Computed values

formula  space group  system  method  remark  result
ZnYSn2  P4/mmm, #123  -  r²SCAN+SOC  -  calculated bandgap energy 0.0 eV
Rb2GdP2S7  C2, #5  -  r²SCAN+rVV10  -  Weiss constant θ -0.43 K
Mg8In5Sn  I-4, #82  -  r²SCAN  -  worst-axis ρ0λ 20.0 ×10⁻¹⁶ Ω m²
Sb11S18  P1, #1  -  r²SCAN+rVV10  metallic, and in good metals electrons carry most of the heat  K/μ 1.59; compressional wave velocity 2.78 km/s; transverse elastic wave velocity vt 1.62 km/s; Debye sound velocity vD 1.80 km/s; T_Debye 182 K; glass limit of κ_lat 0.39 W/(m·K)
Ba4NiAgO8  Cmmm, #65  -1% [100] uniaxial strain  GGA-PBEsol  -  magnetic moment 0.0 Bohr magnetons per atom
Hf2O(PO4)2  Cmce, #64  -  GW (G₀W₀@r²SCAN)  -  calculated bandgap energy 7.9 eV
Ho4RhCd  F-43m, #216  -  r²SCAN  -  Vzz at the Rh nucleus 11.6 ×10²¹ V/m²; η of the EFG at Rh 0.00; Vzz at the Cd nucleus 1.67 ×10²¹ V/m²; η of the EFG at Cd 0.00
Cu3Fe4(PO4)6  P-1, #2  -  r²SCAN+U  -  modulus of elasticity in shear 55.6 GPa; Young's modulus 144 GPa; Poisson ratio 0.30; ρ_calc 4.01 g/cm³; bulk modulus under hydrostatic loading 114 GPa; A^U 0.86
Rb2NaCeF6  I4/m, #87  -  r²SCAN+U  -  ΔEf -3.5 eV per atom
SrPdBr4  I-4m2, #119  -  r²SCAN+rVV10  -  hole effective mass in the ab plane 8.7 m_0; c-axis hole effective mass 0.92 m_0
AgZn2GaO4  I-42m, #121  -  derived from AMSET without the carriers' screening of phonons (r²SCAN's bands fitted to HSE06's, with spin-orbit coupling), and from the phonons' Boltzmann equation (r²SCAN)  -  peak p-type ZT at 600 K with the lattice thermal conductivity scaled from 300 K 0.11
Na2PdS2  Cmc21, #36  -  r²SCAN  -  calculated minimum direct band gap 1.669 eV